Simulation summary

## BeCN2 (space group I-4m2), S substitutional on N (S_N)
r2SCAN with HSE06 band edges results
unpaired electron count at charge +1: 0.00
unpaired electron count at charge -1: 0.00
unpaired electron count at charge -2: 1

## La2Ti2O5S2 (space group I4/mmm), O vacancy (V_O), site 8g at 0 0.5 0.09
r2SCAN with HSE06 band edges results
remark: further charges may be stable; By its imaginary polar vibration the perfect crystal would distort at 0 K, and these numbers are for the undistorted form
unpaired electron count at charge +2: 0.00
unpaired electron count at charge +1: 1

## ZnSc2O4 (space group Fd-3m), Zr on Sc's site
r2SCAN with HSE06 band edges results
remark: further charges may be stable
unpaired electron count at charge +1: 0.00
unpaired electron count at charge 0: 1

## Mg2SiO4 (space group Cmc21), F substitutional on O (F_O), site 4a at 0 0.45 0.98
r2SCAN with HSE06 band edges results
unpaired electron count at charge +1: 0.00
unpaired electron count at charge 0: 1
unpaired electron count at charge -1: 0.00

## LiCaYBr6 (space group P-31c), Na substitutional on Ca (Na_Ca)
r2SCAN+rVV10 with HSE06 band edges results
remark: further charges may be stable
unpaired electron count at charge 0: 1
unpaired electron count at charge -1: 0.00

## Y2(CO3)3 (space group I213), Ca substitutional on Y (Ca_Y)
r2SCAN with HSE06 band edges results
remark: further charges may be stable
unpaired electron count at charge 0: 1
unpaired electron count at charge -1: 0.00

## C9H6CrO3 (space group P21/m), O vacancy (V_O), site 4f at 0.43 0.06 0.28
r2SCAN+rVV10 with HSE06 band edges results
unpaired electron count at charge 0: 0.00
unpaired electron count at charge -1: 1

## LiTlNd2Mo4O16 (space group C2/c), Tl vacancy (V_Tl)
r2SCAN with HSE06 band edges results
remark: further charges may be stable
unpaired electron count at charge 0: 1
unpaired electron count at charge -1: 0.00

## Si, N interstitial defect (N_i)
r2SCAN with HSE06 band edges results
unpaired electron count at charge +1: 0.00
unpaired electron count at charge 0: 1
unpaired electron count at charge -1: 0.00

## BaTi2O5 (space group Pnma), Fe substitutional on Ti (Fe_Ti), site 4c at 0.27 0.25 0.9
r2SCAN with HSE06 band edges results
unpaired electron count at charge +3: 1
unpaired electron count at charge +1: 3
unpaired electron count at charge 0: 4
unpaired electron count at charge -1: 5
unpaired electron count at charge -2: 4

## kesterite Ag2ZnGeS4 (space group I-4), V on Zn's site
r2SCAN with HSE06 band edges results
unpaired electron count at charge +2: 1
unpaired electron count at charge +1: 2
unpaired electron count at charge 0: 3

## scheelite-type LaAsO4, As interstitial (As_i)
r2SCAN with HSE06 band edges results
unpaired electron count at charge +5: 0.00
unpaired electron count at charge +4: 1
unpaired electron count at charge +3: 0.00
unpaired electron count at charge +1: 0.00
unpaired electron count at charge -1: 0.00
unpaired electron count at charge -3: 0.00

## BaSr2F6 (space group I4/mmm), F vacancy (V_F), site 4d at 0 0.5 0.25
r2SCAN with HSE06 band edges results
remark: further charges may be stable
unpaired electron count at charge +1: 0.00
unpaired electron count at charge 0: 1
unpaired electron count at charge -1: 0.00

## Cd2ZnTe3 (space group Cc), Te on Zn's site
r2SCAN+rVV10 with HSE06 band edges results
unpaired electron count at charge +2: 0.00
unpaired electron count at charge +1: 1
unpaired electron count at charge 0: 0.00
unpaired electron count at charge -1: 1
unpaired electron count at charge -2: 0.00

## Mg2SeS (space group R-3m), Se vacancy (V_Se)
r2SCAN with HSE06 band edges results
remark: further charges may be stable
unpaired electron count at charge +2: 0.00
unpaired electron count at charge +1: 1
unpaired electron count at charge 0: 0.00

## LaY3O6 (space group C2), N substitutional on O (N_O), site 4c at 0.16 0.41 0.02
r2SCAN with HSE06 band edges results
remark: further charges may be stable
unpaired electron count at charge +2: 1
unpaired electron count at charge 0: 1
unpaired electron count at charge -1: 0.00

## Ta2Ni3S8 (space group Pbam), Ni on Ta's site
r2SCAN with HSE06 band edges results
unpaired electron count at charge 0: 1
unpaired electron count at charge -1: 0.00

## SrAu2O4 (space group I41/a), Li substitutional on Sr (Li_Sr)
r2SCAN with HSE06 band edges results
remark: further charges may be stable
unpaired electron count at charge 0: 1
unpaired electron count at charge -1: 0.00

## ZrO2 (space group Pca21), interstitial Mg
r2SCAN with HSE06 band edges results
remark: further charges may be stable
unpaired electron count at charge +2: 0.00
unpaired electron count at charge +1: 1

## Ruddlesden–Popper Ba3Sn2O7, Al substitutional on Sn (Al_Sn)
r2SCAN with HSE06 band edges results
remark: further charges may be stable
unpaired electron count at charge 0: 1
unpaired electron count at charge -1: 0.00

## Rb2Li14Pb3O14 (space group Immm), N on O's site, site 8l at 0 0.19 0.37
r2SCAN with HSE06 band edges results
remark: further charges may be stable
unpaired electron count at charge +3: 2
unpaired electron count at charge +2: 1
unpaired electron count at charge 0: 1
unpaired electron count at charge -1: 0.00

## Na2PtSe2 (space group Cmc21), N on Se's site, site 4a at 0 0.05 0.26
r2SCAN with HSE06 band edges results
unpaired electron count at charge +1: 0.00
unpaired electron count at charge 0: 1
unpaired electron count at charge -1: 0.00

## GeSiS3 (space group P21/c), Al on Si's site
r2SCAN+rVV10 with HSE06 band edges results
remark: further charges may be stable
unpaired electron count at charge 0: 1
unpaired electron count at charge -1: 0.00

## BaGa4O7 (space group Pmn21), N substitutional on O (N_O), site 4b at 0.23 0.85 0.36
r2SCAN with HSE06 band edges results
unpaired electron count at charge +1: 0.00
unpaired electron count at charge 0: 1
unpaired electron count at charge -1: 0.00

## In2AlN3 (space group Cmc21), Mg substitutional on Al (Mg_Al)
r2SCAN with HSE06 band edges results
remark: further charges may be stable
unpaired electron count at charge 0: 1
unpaired electron count at charge -1: 0.00

## RuPSe (space group P21/c), F on Se's site
r2SCAN with HSE06 band edges results
unpaired electron count at charge +1: 0.00
unpaired electron count at charge 0: 1
unpaired electron count at charge -1: 0.00

## BaPtCl6 (space group C2/c), H interstitial defect (H_i)
r2SCAN+rVV10 with HSE06 band edges results
unpaired electron count at charge +1: 0.00
unpaired electron count at charge 0: 1
unpaired electron count at charge -1: 0.00

## Hf2ZrPt4Sb4 (space group I-42m), Pt vacancy
r2SCAN with HSE06 band edges results
unpaired electron count at charge 0: 0.00
unpaired electron count at charge -1: 1

## CsAs2Se3 (space group Pnma), P substitutional on Se (P_Se), site 8d at 0.14 0.01 0.85
r2SCAN+rVV10 with HSE06 band edges results
unpaired electron count at charge +3: 0.00
unpaired electron count at charge +1: 0.00
unpaired electron count at charge 0: 1
unpaired electron count at charge -1: 0.00

## SrBe2N2 (space group I4/mcm), Be vacancy (V_Be)
r2SCAN with HSE06 band edges results
unpaired electron count at charge +4: 0.00
unpaired electron count at charge +3: 1
unpaired electron count at charge +2: 0.00
unpaired electron count at charge 0: 2
unpaired electron count at charge -1: 1
unpaired electron count at charge -2: 0.00

## Ca2Al2O5 (space group Ima2), La substitutional on Ca (La_Ca)
r2SCAN with HSE06 band edges results
remark: further charges may be stable
unpaired electron count at charge +1: 0.00
unpaired electron count at charge 0: 1

## La3CuSiSe7 (space group P63), Cr substitutional on Cu (Cr_Cu)
r2SCAN+rVV10 with HSE06 band edges results
unpaired electron count at charge +2: 3
unpaired electron count at charge +1: 4
unpaired electron count at charge 0: 5